Calculated properties

We ran DFT-r2SCAN on Zr4Ta2SiC4 [C2/m, #12] (at 2 GPa) and found that its maximum distance from Si to its first-shell neighbors is 2.523 Å and its volumetric strain is -1.082 %.